Computed values

At the r2SCAN level, Ba3O4Zn [R-3c] shows a calculated band gap of 2.52 eV. According to PBEsol, CoCu2IrPt2 [Cm] (2 + 2 superlattice) has a mean distance from Co to its 12 nearest neighbours of 2.608 Å and a mean distance from Ir to its 12 nearest neighbours of 2.659 Å. At the r²SCAN+U+rVV10 level, Br4CoLiRb [P21/m] shows a hole mass (along b) of 0.61 m_e, a hole mass (at 4° from a) of 4.3 m_e and a hole mass (at 4° from the normal to the ab plane) of 20 m_e. At the r2SCAN level, ordered Mo1.5W0.5N [Pmm2] (remark: without LO-TO splitting) shows a top optical phonon of 582 cm⁻¹. At the r2SCAN level, F6KNaSn [Pna21] shows a nearest neighbours (Sn–F) of 1.97 Å, a nearest neighbours (Na–F) of 2.20 Å and a nearest neighbours (K–F) of 2.71 Å. According to r2SCAN, Mg2Rh2Ga3 [C2/m] (remark: metallic, and in good metals electrons carry most of the heat) has a bulk over shear modulus of 2.23, a longitudinal sound speed of 4.79 km/s, a transverse sound speed of 2.54 km/s, a mean sound speed of 2.83 km/s, a Debye temperature of 331 K and a minimum lattice thermal conductivity of 0.84 W/(m K). At the r2SCAN level, L10 FePt [P4/mmm] shows a strongest Raman line efficiency of 0 ×10⁻⁹ per cm per sr and a total Raman efficiency of 0 ×10⁻⁹ per cm per sr. At the r2SCAN level, Ge2NiZr2 [C2/m] shows a resistivity times mean free path along worst axis of 25.1 ×10⁻¹⁶ Ω m². At the r2SCAN level, B4Cr2Nb [Immm] shows a mean Bader charge (Nb) of 1.47 e, a mean Bader charge (Cr) of 0.90 e and a mean Bader charge (B) of -0.82 e. According to r2SCAN, AlAs4Ca2Ni3 [P-4m2] has an electrons per atom (filled shells, Ni 3d) of 8.9, a band centre from the Fermi level (filled shells, Ni 3d) of -2.10 eV, an electrons per atom (filled shells, Al 3p) of 2.1, an electrons per atom (filled shells, As 4s) of 1.7, a band centre from the Fermi level (filled shells, As 4s) of -11.94 eV and an electrons per atom (filled shells, As 4p) of 4.0. At the r2SCAN level, HfRhRuSc [P4mm] shows a nearest neighbours (Hf–Ru) of 2.76 Å, a nearest neighbours (Hf–Rh) of 2.80 Å and a nearest neighbours (Sc–Ru) of 2.80 Å. According to r²SCAN shifted to the HSE06 gap, Br2F2PbSr [P4mm] has a refractive index at 589 nm (across c) of 2.07 and a refractive index at 589 nm (along c) of 1.97.